Formula & Symmetry & System & Method & Result \\
\hline
monoclinic La$_{11}$Co$_5$In & C2/m, #12 & - & DFT-r2SCAN & NN La–Co separation 2.43 Å; NN La–In separation 3.48 Å \\
monoclinic Na$_2$Au$_2$Si & C2/c, #15 & - & DFT-r2SCAN & bandgap calculated with spin–orbit coupling (SOC) 0.00 eV \\
InSn2S4 & C2/m & - & r2SCAN+rVV10 & transport spin polarisation P$_t$ (negative for minority spin) 0.00 %; rms electron velocity at the Fermi level 4.37 10⁵ m/s; minimum plasma frequency over all directions 1.63 eV; product of bulk resistivity and electron mean free path 39.7 10⁻¹⁶ Ω m²; ρλ along the best axis 21.2 10⁻¹⁶ Ω m²; (ρλ)_max (worst axis) 83.8 10⁻¹⁶ Ω m² \\
trigonal ZrTiS$_4$ & P-3m1, #164 & (0001) in-plane biaxial strain of -2.25%, no out-of-plane cell relaxation & PBEsol0 & calculated E$_g$^dir 1.883 eV \\